Simulation summary

With r²SCAN+rVV10, we obtain for MgPaBr6 (space group C2/m) a Pa spin moment magnitude (with SOC) of 0.89 Bohr magnetons and a total spin moment (SOC included) of 0.93 μB per formula unit.
With r²SCAN+rVV10, we obtain for AmICl (space group Pnma) an Am spin moment magnitude (with SOC) of 6.45 Bohr magnetons and a total spin moment (SOC included) of 6.87 μB per formula unit.
With r²SCAN+rVV10, we obtain for K2U2HfS6 (space group C2/m) a U spin moment magnitude (with SOC) of 2.30 Bohr magnetons and a total spin moment (SOC included) of 5.77 μB per formula unit.
With r2SCAN meta-GGA, we obtain for CaBePu2N4 (space group Cmcm) a Pu spin moment magnitude (with SOC) of 3.43 Bohr magnetons, a N spin moment magnitude (with SOC) of 0.12 Bohr magnetons and a total spin moment (SOC included) of 7.72 μB per formula unit.
Calculations on Li2Cr2SnO6 (space group Cmce) with r²SCAN+U yield a Cr spin moment magnitude (with SOC) of 2.43 Bohr magnetons.
With r2SCAN meta-GGA, we obtain for Hf2NiB2 (space group Cmmm) a Ni spin moment magnitude (with SOC) of 0.37 Bohr magnetons.
With r²SCAN+rVV10, we obtain for Zr4TiTe8 (space group C2/m) a Ti spin moment magnitude (with SOC) of 0.85 Bohr magnetons.
With r²SCAN+U+rVV10, we obtain for MnSn2Br6 (space group C2/m) a Mn spin moment magnitude (with SOC) of 4.53 Bohr magnetons.
With r2SCAN meta-GGA, we obtain for FeNi3Pt12 (space group P4/mmm) a Fe spin moment magnitude (with SOC) of 3.53 Bohr magnetons, a Ni spin moment magnitude (with SOC) of 0.95 Bohr magnetons and a total spin moment (SOC included) of 9.00 μB per formula unit.
With r2SCAN meta-GGA, we obtain for Ta2CoB2 (space group P4/mbm) a Co spin moment magnitude (with SOC) of 1.63 Bohr magnetons.
Calculations on K4Y3UTe8 (space group R-3m) with r²SCAN+rVV10 yield a U spin moment magnitude (with SOC) of 2.67 Bohr magnetons and a total spin moment (SOC included) of 2.89 μB per formula unit.
Calculations on Ba4FePu3O12 (space group P-1) with r²SCAN+U yield a Fe spin moment magnitude (with SOC) of 3.39 Bohr magnetons and a total spin moment (SOC included) of 13.51 μB per formula unit.
With r²SCAN+rVV10, we obtain for RbPaSe2Cl (space group P21/m) a Pa spin moment magnitude (with SOC) of 0.84 Bohr magnetons.
With r2SCAN meta-GGA, we obtain for EuAmV2O8 (space group I-4m2) a Eu spin moment magnitude (with SOC) of 6.10 Bohr magnetons, an Am spin moment magnitude (with SOC) of 5.05 Bohr magnetons and a total spin moment (SOC included) of 11.80 μB per formula unit.
With r²SCAN+rVV10, we obtain for KScUSe5 (space group Cmcm) a U spin moment magnitude (with SOC) of 1.85 Bohr magnetons.
Calculations on Fr2MoCl6 (space group Fm-3m) with r²SCAN+U+rVV10 yield a Mo spin moment magnitude (with SOC) of 1.45 Bohr magnetons and a total spin moment (SOC included) of 2.00 μB per formula unit.
Calculations on CdFeSnO4 (space group Imma) with r²SCAN+U yield a Fe spin moment magnitude (with SOC) of 3.48 Bohr magnetons.
Calculations on NiIr (space group C2/m) with r2SCAN meta-GGA yield a Ni spin moment magnitude (with SOC) of 0.53 Bohr magnetons and an Ir spin moment magnitude (with SOC) of 0.13 Bohr magnetons.
With r2SCAN meta-GGA, we obtain for FePt3O8 (space group P63mc) a Fe spin moment magnitude (with SOC) of 3.71 Bohr magnetons and a total spin moment (SOC included) of 4.03 μB per formula unit.
With r2SCAN meta-GGA, we obtain for Pt2FeAl (space group I4/mmm) a Pt spin moment magnitude (with SOC) of 0.18 Bohr magnetons, a Fe spin moment magnitude (with SOC) of 3.17 Bohr magnetons and a total spin moment (SOC included) of 3.40 μB per formula unit.
Calculations on Rb4NpO5 (space group I4) with r2SCAN meta-GGA yield a Np spin moment magnitude (with SOC) of 0.90 Bohr magnetons.
With r2SCAN meta-GGA, we obtain for Li2HgRhF8 (space group Cmmm) a Rh spin moment magnitude (with SOC) of 0.55 Bohr magnetons.
With r2SCAN meta-GGA, we obtain for PuGa6 (space group P4/nbm) a Pu spin moment magnitude (with SOC) of 4.95 Bohr magnetons.
With r2SCAN meta-GGA, we obtain for WCoPt6 (space group C2/m) a Co spin moment magnitude (with SOC) of 2.25 Bohr magnetons and a total spin moment (SOC included) of 2.40 μB per formula unit.